We ran DFT-r2SCAN on Ta<sub>6</sub>Ru<sub>5</sub>Rh (C2/m) and found that its states at Fermi level with spin-orbit coupling is 0.50 per eV per atom and its cohesive energy with spin-orbit coupling is 7.17 eV/atom.
We ran r2SCAN+U on MgFeAlCr3O8 (P1) and found that its elastic constant (C11) is 321 GPa, its elastic constant (C12) is 103 GPa, its elastic constant (C13) is 151 GPa, its elastic constant (C22) is 306 GPa, its elastic constant (C23) is 160 GPa and its elastic constant (C33) is 281 GPa.
When SrCaCrF<sub>7</sub>(010) (Pnma) (outermost layer F, subsurface F and SrCaCrF<sub>3</sub>) is calculated with r2SCAN+U, the filled surface states above valence top is 0.34 eV and the tensile surface stress averaged over directions is 0.7 N/m.
We ran r2SCAN+D3(BJ)-ATM on a neutral O vacancy (site 3 of 4) in Ti3GeO8 (P2) (24-atom cell, from the pure elements) (remark: doubtful: it includes the strain energy of another functional's geometry) and found that its formation energy is 4.34 eV.
When R-3c LaAlO3(01-12) on P43212 SiO2(001) is calculated with r2SCAN+rVV10, the shortest distance across is 1.57 Å.
When a substitutional Al impurity at the Zn site (AlZn) in Ca<sub>3</sub>Pt<sub>7</sub>Zn<sub>2</sub> (C2/m) (1 in 6) is calculated with MACE-MPA-0 (machine-learned potential), the substitution energy is -0.89 eV.
We ran DFT-HSE06 on Sc on Ga's site next to interstitial Ga in wurtzite GaN (P63mc) (remark: Sc_Ga–Ga_i(+1) has rearranged away from the named sites) and found that its binding energy (positive if they attract) (Sc_Ga(0) + Ga_i(+1) → Sc_Ga–Ga_i(+1)) is 0.37 eV.
When Ag2CdSiSe2S2 (Pc) is calculated with DFT-HSE06, the theoretical least direct gap is 2.27 eV and the theoretical band gap with spin-orbit coupling is 2.11 eV.
When C<sub>10</sub>H<sub>9</sub>N<sub>3</sub>O<sub>3</sub> (P-1) is calculated with r2SCAN+rVV10, the energy above hull is 261 meV/atom, the cohesive energy is 5.06 eV/atom and the density is 1.65 g/cm³.
We ran DFT-r2SCAN on CuNi<sub>3</sub>Pd<sub>2</sub>Te<sub>8</sub> (R3m) and found that its theoretical band gap with spin-orbit coupling is 0.00 eV.
We ran DFT-r2SCAN on As substituting for Se in Cs2Li2ZrSe4 (C222) (1 in 16) and found that its theoretical widest gap near the Fermi level is 1.762 eV and its theoretical gap between filled and empty levels is 0.891 eV.
When TiCuAu<sub>4</sub> (Pmmm) is calculated with DFT-r2SCAN, the bulk modulus is 153 GPa.
We ran DFT-r2SCAN on SrAg<sub>4</sub>Sb<sub>2</sub> (R-3m) and found that its resistivity times mean free path along worst axis is 70.8 ×10⁻¹⁶ Ω m².
When BiCoSe<sub>2</sub> (R-3m) is calculated with DFT-r2SCAN, the theoretical band gap is 0.00 eV.
We ran DFT-PBEsol on ScTi<sub>3</sub>N<sub>4</sub> (R-3m) and found that its formation energy is -1.96 eV/atom.
When Y3Rh7Zn2 (R-3m) is calculated with DFT-r2SCAN, the width of hyperbolic range is 0.00 eV and the mean interband ε2 from 800 to 2500 nm is 63.
We ran DFT-r2SCAN on Cs<sub>4</sub>TeO<sub>5</sub> (I4) and found that its density is 5.15 g/cm³, its energy above competing phases is -63 meV/atom and its cohesive energy is 3.46 eV/atom.
When Rb<sub>2</sub>SrSn<sub>2</sub>S<sub>4</sub> (C2/m) is calculated with HSEsol, the theoretical band gap is 1.28 eV.
We ran DFT-r2SCAN on MgZn3S4 (Pm) and found that its energy above hull is 19 meV/atom, its cohesive energy is 3.38 eV/atom and its density is 3.56 g/cm³.
When C<sub>7</sub>H<sub>7</sub>Ag<sub>2</sub>BrO<sub>8</sub>S (P-1) is calculated with DFT-HSE06, the theoretical band gap is 3.54 eV.
We ran r2SCAN+rVV10 on C<sub>38</sub>H<sub>30</sub>N<sub>2</sub>O<sub>2</sub> (P-1) and found that its distance to the next valence band is 0.00 eV.
We ran DFT-r2SCAN on TaFe4Ru (F-43m) and found that its colour CIELAB (L*) is 82, its colour CIELAB (a*) is -2, its colour CIELAB (b*) is 1 and its colour CIELAB (C*) is 2.
We ran DFT-r2SCAN on X2-Y<sub>2</sub>SiO<sub>5</sub> (C2/c) (at 600 K) and found that its lattice thermal conductivity (a) is 2.2 W/(m K), its lattice thermal conductivity (b) is 2.2 W/(m K) and its lattice thermal conductivity (c) is 2.1 W/(m K).
When CaFeV(P2O7)2 (P1) is calculated with DFT-HSE06, the theoretical least direct gap is 2.58 eV.